DFT results

* L12 ZrRh$_3$ (Pm-3m, cubic): optB88-vdW B$_0$ 216 GPa
* CrNi2Ir (Pmm2): r2SCAN meta-GGA formation enthalpy 0.0 eV per atom
* CeZr2N4 (R-3m): r2SCAN shifted to the HSE06 gap calculated energy difference ΔE (absorption onset minus band gap) 0.37 eV, absorption threshold for vertical transitions at α = 10 μm⁻¹ 2.78 eV, direct-transition absorption coefficient α(589 nm) 0.00 per μm, limiting efficiency of a 0.5-micrometre-thick solar cell based on the direct absorption spectrum 10.8 %
* Y$_3$Au$_4$Al$_4$ (Immm, orthorhombic): r2SCAN meta-GGA Au–Al nearest-neighbor distance 2.62 Å, Y–Au nearest-neighbor distance 3.01 Å
* LaBi2O4F (P4/mmm): r2SCAN meta-GGA per-atom electron population of the occupied La(5d) states 1.1, occupied La 5d band centre relative to the VBM -2.49 eV, per-atom electron population of the occupied La(4f) states 0.2, occupied La 4f band centre relative to the VBM -1.23 eV, per-atom electron population of the occupied Bi(6s) states 1.7, occupied Bi 6s band centre relative to the VBM -8.07 eV
* CaGe2 on Si(111): r2SCAN meta-GGA interfacial energy γ -0.20 J/m²
* Ho2Ti3Si4 (P41212): r2SCAN meta-GGA intraband plasma frequency 1.71 eV, r.m.s. Fermi speed 1.83 ×10⁵ m/s, interconnect figure of merit ρλ 32.8 ×10⁻¹⁶ Ω m², lowest free-carrier plasma energy 1.28 eV, maximum plasma energy ħω_p 1.89 eV, figure of merit ρλ along the optimal transport axis 27.5 ×10⁻¹⁶ Ω m²
* MgCdInBi (Pmmm, orthorhombic): DFT-LDA B$_0$ 52 GPa
* Sr$_5$(AsO$_4$)$_3$F apatite, negative charge carriers (e⁻): HSE06 + SOC peak thermoelectric power factor per relaxation time at 300 K 2.8 ×10¹⁰ W/(m K² s), peak thermoelectric power factor per relaxation time at 600 K 7.5 ×10¹⁰ W/(m K² s), peak thermoelectric power factor per relaxation time at 900 K 14 ×10¹⁰ W/(m K² s)
* Y$_3$CuO$_6$ (P-1, triclinic): a learned potential, on a structure that the potential relaxed and DFT didn't volume after relaxation with a machine-learning interatomic potential instead of DFT 12.73 Å³ per atom, E$_f$ (MLIP energy and geometry, not DFT-relaxed) -3.146 eV per atom, ΔE$_{MLIP}$ vs. competing phases (MLIP-relaxed, not DFT-relaxed) 27 meV per atom
* AcHg$_2$Al$_2$ (P4/nmm, tetragonal): r2SCAN meta-GGA (ρλ)_max (worst transport axis) 27.7 ×10⁻¹⁶ Ω m²
* Ba$_2$Ag$_4$InSi$_3$ (P-4m2, tetragonal): HISS DOS near E$_F$ (about ±0.2 eV) 0.408 states/eV per atom